Computed values

formula	symmetry	system	method	remark	result	experimental value
Ga<sub>2</sub>RhZr<sub>2</sub>	P4/mbm, tetragonal	-	DFT (r2SCAN)	-	C<sub>abs</sub>/V of a small sphere in water (400–700 nm) 12 μm²/μm³; C<sub>abs</sub>/V of a small sphere in water (700–1350 nm) 5.3 μm²/μm³	-
BrH<sub>2</sub>I<sub>3</sub>Tl<sub>2</sub>	Fmm2, orthorhombic	+1% biaxial strain in (001), no Poisson relaxation	DFT (r2SCAN)	-	strain energy per atom 0.647 meV atom⁻¹; mean in-plane stress (negative in compression) 0.306 GPa	-
ZnIn2S2Se2	P1	-	PET-OMat-S+D3(BJ) (machine-learned potential)	-	E<sub>form</sub> -0.64 eV per atom	-
As<sub>4</sub>Ba<sub>2</sub>Ga<sub>2</sub>Sr	C2/m, monoclinic	-	r2SCAN+rVV10	-	average phonon frequency 126 cm^-1; Debye temperature from the first moment of the phonon density of states 241 K; max. phononic bandgap width 27 cm^-1; vibrational zero-point energy 23.3 meV atom⁻¹; specific heat c<sub>v</sub> at 298 K 0.270 J/g·K	-
AgAl5Te8	P-42m	-	r2SCAN+rVV10 shifted to the HSE06 gap	-	ordinary-ray index of refraction at a wavelength of 589 nm 3.03; index of refraction along c at a wavelength of 589 nm 3.08	-
BCSc	P6<sub>3</sub>/mmc, hexagonal	-	DFT (r2SCAN)	-	B–C nearest-neighbor distance 1.68 Å; Sc–B nearest-neighbor distance 2.48 Å	-
vanadium dihydride	I4/mmm, tetragonal	(101) surface	DFT (r2SCAN)	-	E<sub>vac</sub> − E<sub>F</sub> 4.30 eV	-
BCaO<sub>4</sub>Y	Pnma, orthorhombic	-	strained cells' stresses (r2SCAN)	-	longitudinal elastic constant c<sub>l</sub> (input to AMSET) 169 GPa	-
AsCuFeO<sub>6</sub>	C2/c, monoclinic	-	r2SCAN+U	-	avg. Bader charge (Cu) 1.37 e; avg. Bader charge (Fe) 1.99 e; avg. Bader charge (As) 2.89 e; avg. Bader charge (O) -1.04 e	-
W5Si3	I4/mcm	-	DFT (r2SCAN)	-	W 5d orbital occupancy per atom 5.2; centre of gravity of the occupied W 5d states with respect to the Fermi energy -3.52 eV; Si 3p orbital occupancy per atom 2.8; centre of gravity of the occupied Si 3p states with respect to the Fermi energy -5.19 eV	-
AlPd<sub>5</sub>Si	P4/mmm, tetragonal	-	DFT (r2SCAN)	-	average Bader volume per Pd atom 17.3 Å^3; average Bader volume per Al atom 7.5 Å^3; average Bader volume per Si atom 9.9 Å^3	-
Lu2ThS3	P-3m1	-	hybrid DFT (HSE06)	-	theoretical bandgap 0.00 eV	-
ferrous selenide	I-4m2, tetragonal	-	r2SCAN+rVV10	the magnetic order is undecided	maximum atomic magnetic moment μ<sub>max</sub> 3.21 μB; saturation magnetization 0.00 T	-
ytterbium arsenide	Fm-3m, cubic	-	DFT (r2SCAN)	-	absolute local spin moment on Yb including SOC 0.29 μB	-
zinc indium telluride	I-42m, tetragonal	-	r2SCAN+rVV10	-	B/G ratio 1.84; speed of longitudinal sound waves 3.13 km s⁻¹; transverse speed of sound 1.75 km s⁻¹; mean sound speed 1.95 km s⁻¹; Θ<sub>D</sub> 180 K; minimum lattice thermal conductivity 0.35 W/(m K)	-
AlAs<sub>2</sub>Na<sub>3</sub>	Ibam, orthorhombic	-	DFT (r2SCAN)	-	mass density 2.82 g/cc; E<sub>hull</sub> (compound itself excluded from the hull) -42 meV atom⁻¹; cohesive energy (E<sub>coh</sub>) 2.76 eV per atom	density = 2.8 g/cm³ (orthorhombic, calculated from lattice parameters, X-ray)
AuBaCaSb	F-43m, cubic	-	r2SCAN+rVV10 and r2SCAN	signs depend on the cell's orientation	piezoelectric matrix element e<sub>14</sub> (stress-charge form) 0.16 C/m2	-
C<sub>10</sub>H<sub>8</sub>CoN<sub>2</sub>O<sub>6</sub>V<sub>2</sub>	P-1, triclinic	-	r2SCAN+rVV10	-	pressure derivative of the band gap -28.6 meV/GPa; theoretical slope of E<sub>g</sub> versus the natural logarithm of volume 0.58 eV; theoretical logarithmic volume derivative of the minimum direct bandgap 0.09 eV; d ln μ/d ln V of the magnetic moment μ 0.01; B 20.4 GPa	-
P63/mmc Ta2GaC(0001) on P63mc AlN(0001)A	-	-	r2SCAN+rVV10 with HSE06 band edges	this method failed a lab check: a barrier's change between two metals on one substrate	n-type Schottky barrier 2.41 eV; p-type Schottky barrier 3.23 eV	-
GaLaPt<sub>4</sub>	Cmmm, orthorhombic	-	DFT (r2SCAN)	-	Ga 4s orbital occupancy per atom 1.2; centre of gravity of the occupied Ga 4s states with respect to the Fermi energy -7.65 eV; Ga 4p orbital occupancy per atom 2.3; centre of gravity of the occupied Ga 4p states with respect to the Fermi energy -4.19 eV	-
AuGe<sub>2</sub>In<sub>3</sub>La<sub>3</sub>	P-62m, hexagonal	-	DFT (r2SCAN)	-	incompressibility 68 GPa	-
beta-silicon nitride	P6<sub>3</sub>/m, hexagonal	oxygen interstitial adjacent to a substitutional germanium impurity at the silicon site (O<sub>i</sub>–Ge<sub>Si</sub>)	hybrid DFT (HSE06)	the host may rearrange around Ge_Si–O_i(-2); the host may rearrange around O_i(-2)	complex binding energy (Fermi level in the middle of the gap, isolated defects minus complex) 0.17 eV; complex binding energy (Fermi level at the conduction band minimum, isolated defects minus complex) -1.89 eV	-
CO<sub>7</sub>Sc<sub>2</sub>Si	P-1, triclinic	-	hybrid DFT (HSE06)	-	optical dielectric constant 3.50; index of refraction 1.87; optical birefringence 0.095; reflectivity below the band gap 0.092; electronic part of the polarisability (α<sub>el</sub>) 12.0 Å³ per formula unit	-
strontium peroxide	Pnma, orthorhombic	hydrogen interstitial (H<sub>i</sub>)	r2SCAN with HSE06 band edges	further charges may be stable	charge-state transition level (0/−) referenced to the VBM 1.51 eV; charge-state transition level (0/−) under the CBM 2.74 eV	-